Calculated properties

amorphous Sb₅₁Te₄₉ by r2SCAN with HSE06's shift (remark: a learned potential made the glass) -> n at 1550 nm 5.429